Simulation summary

Formula, Method, Remark, n-type SBH [eV], p-type SBH [eV]
Im-3m Na(100) on Pm-3m BaSnO3(100), r²SCAN+rVV10 with HSE06 band edges, this method failed a lab check: a barrier's change between two metals on one substrate, -0.737, 3.32
NbRh/BP(001) metal-semiconductor junction, r²SCAN with HSE06 band edges, this method failed its lab check, 1.30, 0.65